Simulation summary

Task: estimate the r2SCAN+rVV10 result for Fm-3m SrSe(100) on top of Fd-3m ZnAl2S4(100).
Answer: closest atomic contact across the interface 2.36 Å and potential step due to the interface dipole -1.33 eV

Task: estimate the r2SCAN+rVV10 result for Fm-3m CdO(100) on P-4m2 Si3Ge(110) [diamond structure (100)].
Answer: closest atomic contact across the interface 1.63 Å

Q: What does r2SCAN+rVV10 give for Fd-3m C(110) on P4/nmm LaCuOSe(101)?
A: The closest atomic contact across the interface is 1.99 Å.

Task: estimate the r2SCAN+rVV10 result for P-3m1 HfTe2(0001) on top of Pnma SnSe(100).
Answer: closest atomic contact across the interface 3.48 Å and potential step due to the interface dipole 0.29 eV

Q: What does r2SCAN+rVV10 give for Pm-3m NdCd(111) on top of P3_221 SiO2(10-10)?
A: The closest atomic contact across the interface is 2.34 Å.

Q: What does r2SCAN+rVV10 give for P4_2/m La2Pd2O5(110) on top of P3_221 SiO2(10-10)?
A: The closest atomic contact across the interface is 1.63 Å.

Q: What does r2SCAN+rVV10 give for Pm-3m LuMg(111) on R3m ZrCl2(0001)?
A: The closest atomic contact across the interface is 2.67 Å and the potential step due to the interface dipole is -0.49 eV.

Q: What does r2SCAN+rVV10 give for Fm-3m Ag(100) on top of P-43n Ag3PO4(110)?
A: The closest atomic contact across the interface is 2.34 Å and the potential step due to the interface dipole is -1.03 eV.

Task: estimate the r2SCAN+rVV10 result for P6_3/mmc VP(10-10) on top of Fd-3m Si(100).
Answer: closest atomic contact across the interface 2.22 Å and potential step due to the interface dipole 0.102 eV

Task: estimate the r2SCAN+rVV10 result for Fm-3m Au(111) on top of I4/mcm CsN3(100).
Answer: closest atomic contact across the interface 2.43 Å and potential step due to the interface dipole 1.34 eV

Task: estimate the r2SCAN+rVV10 result for Pm-3m AuZn(100) on top of Fm-3m YN(100).
Answer: closest atomic contact across the interface 2.03 Å and potential step due to the interface dipole 1.71 eV

Q: What does r2SCAN+rVV10 give for R-3m PtCoO2(0001) on P63/mmc CaIn2P2(0001)?
A: The closest atomic contact across the interface is 2.37 Å and the potential step due to the interface dipole is 1.25 eV.

Q: What does r2SCAN+rVV10 give for Fd-3m Si(111) on top of P-3m1 CaZn2P2(0001)?
A: The closest atomic contact across the interface is 2.45 Å.

Task: estimate the r2SCAN+rVV10 result for P-3m1 Sb2Te(0001) on top of P2_12_12_1 BaSiO3(001).
Answer: closest atomic contact across the interface 3.01 Å and potential step due to the interface dipole 0.546 eV

Q: What does r2SCAN+rVV10 give for C2/m BiSe2(10-1) on top of P-3m1 CaMg2Sb2(0001)?
A: The closest atomic contact across the interface is 2.55 Å.

Q: What does r2SCAN+rVV10 give for Pm-3m VIr3(110) on I41/amd ScVO4(101)?
A: The closest atomic contact across the interface is 1.89 Å and the potential step due to the interface dipole is 0.67 eV.